DFT results

According to r2SCAN meta-GGA, AlK2NaP2 [Ibam] has a bulk modulus of 28 GPa.
According to r2SCAN meta-GGA, Al5InTi6 [Immm] has a states at the Fermi level of 0.71 per eV per atom.
According to HSE06 hybrid DFT, a random alloy of Sr0.75Ba0.25WO4 [I41/a] has a gaps to the conduction edge at other points (zone-boundary point k = (0, 0, 1)) of 6.22 eV, a gaps to the conduction edge at other points (near k = (0.36, 0.54, 0)) of 6.32 eV and a gaps to the conduction edge at other points (near k = (0.3, 0.06, 1)) of 6.42 eV.
According to r2SCAN meta-GGA, Ga2Si2Sr [P-3m1] has a reflectance (450 nm) of 55 %, a reflectance (550 nm) of 43 %, a reflectance (633 nm) of 46 % and a reflectance (650 nm) of 46 %.
According to r2SCAN meta-GGA, Co2N [Pnnm] has a bulk over shear modulus of 2.02, a longitudinal sound speed of 6.44 km/s, a transverse sound speed of 3.52 km/s, a mean sound speed of 3.92 km/s, a Debye temperature of 558 K and a minimum lattice thermal conductivity of 1.7 W/(m K).
According to r2SCAN meta-GGA, AlIr2Sc [Fm-3m] (remark: metallic, and in good metals electrons carry most of the heat) has a bulk over shear modulus of 1.78, a longitudinal sound speed of 5.41 km/s, a transverse sound speed of 3.07 km/s, a mean sound speed of 3.41 km/s, a Debye temperature of 413 K and a minimum lattice thermal conductivity of 1.1 W/(m K).
At the DFT (PBEsol) level, CGe3Sn4 [P3m1] shows a formation energy of 0.43 eV/atom.
According to HSE06 hybrid DFT, AgMnO8P2 [P-1] has a computed least direct gap of 0.93 eV.
According to r²SCAN+U, NiCoP2O7 [C2] has an isochoric specific heat at 298 K of 0.620 J/(g K).
According to r²SCAN+rVV10, As6BaSr8 [R-3] has an electrons per atom (filled shells, Ba 5p) of 6.0, a band centre from the valence band top (filled shells, Ba 5p) of -13.50 eV, an electrons per atom (filled shells, As 4s) of 1.8, a band centre from the valence band top (filled shells, As 4s) of -9.30 eV, an electrons per atom (filled shells, As 4p) of 5.0 and a band centre from the valence band top (filled shells, As 4p) of -1.27 eV.
At the a dielectric-dependent hybrid + SOC level, the junction between Ba0.5Ca0.5Zr0.75Sn0.25O3 and SrHf0.25Ti0.75O3, pseudomorphic on LaScO3(001) shows a hole barrier from the first layer into the second of -0.688 eV, a computed first layer's gap of 6.14 eV and a computed second layer's gap of 3.68 eV.
At the MS1 level, Al4GaInN4P2 [Cm] shows a computed band gap of 0.00 eV.
According to r²SCAN+rVV10 with HSE06 band edges, interstitial H in Au2O(SeO3)2 [Pba2] (in equilibrium with the phases into which the crystal would decompose) has a formation energy with Fermi level at valence band top (charge +1) of -1.24 eV, a formation energy with Fermi level at valence band top (charge 0) of 0.82 eV and a formation energy with Fermi level at valence band top (charge -1) of 3.41 eV.
According to r2SCAN meta-GGA, CuTi5 [Cmmm] (remark: metallic, and in good metals electrons carry most of the heat) has a bulk over shear modulus of 2.58, a longitudinal sound speed of 5.83 km/s, a transverse sound speed of 2.95 km/s, a mean sound speed of 3.30 km/s, a Debye temperature of 387 K and a minimum lattice thermal conductivity of 1.0 W/(m K).
At the r²SCAN+rVV10 with HSE06 band edges level, the point defect Bi(S) in BiS3Sc [P21/m] (Wyckoff position 2e at (0.73, 0.25, 0.97)) (remark: further charges may be stable) shows a unpaired electrons (charge +3) of 0.00, a unpaired electrons (charge 0) of 1 and a unpaired electrons (charge -1) of 0.00.
At the DFT (PBEsol) level, AgCdLaSb2 [P3m1] (at p = 2 GPa) shows a volume of 26.6 Å³/atom.
According to HSE06 + SOC, BiSr2 [I4/mmm] has a undoped carriers of each sign (300 K) of 1.3e+20 per cm³, a undoped carriers of each sign (600 K) of 2.1e+20 per cm³ and a undoped carriers of each sign (900 K) of 2.8e+20 per cm³.
According to r2SCAN meta-GGA, Ba3SrSi8O8N8 [P1] has a mean Bader basin volume (Ba) of 24.2 Å³, a mean Bader basin volume (Sr) of 18.2 Å³, a mean Bader basin volume (Si) of 3.1 Å³, a mean Bader basin volume (O) of 16.5 Å³ and a mean Bader basin volume (N) of 16.4 Å³.
At the r2SCAN meta-GGA level, orthorhombic perovskite CaO3Ti shows a strongest infrared line of 22 cm-1, a strongest infrared line's intensity of 2668 km/mol, a total infrared intensity of 10020 km/mol and a highest polar longitudinal frequency of 778 cm-1.
According to r2SCAN meta-GGA, Cd3O2S [Cc] (evaluated at temperature T = 300 K) has a lattice thermal conductivity of 3.9 W/(m K), an isotopically pure lattice thermal conductivity of 3.9 W/(m K), a lattice thermal conductivity in 100 nm grains of 2.7 W/(m K), a lattice thermal diffusivity of 2.0 mm²/s, an isochoric heat capacity of 1.94 MJ/(m³ K) and a heat capacity weighted anharmonic linewidth percent of frequency of 1.6.
At the r2SCAN meta-GGA level, CrMn3P4 [Pm] shows a volume of 13.8 Å³/atom.
According to optPBE-vdW, ordered Mo0.5W0.5Cr2 [F-43m] (superlattice with a 1 + 1 repeat) has a density of states within about 0.4 eV of the Fermi level of 1.366 states/eV per atom.
According to optB86b-vdW, InPd5Sb [P4/mmm] has a density of states within about 0.2 eV of the Fermi level of 0.206 states/eV per atom.
At the HSEsol level, Al2N3Sc [Imm2] shows a volume of 11.5 Å³/atom.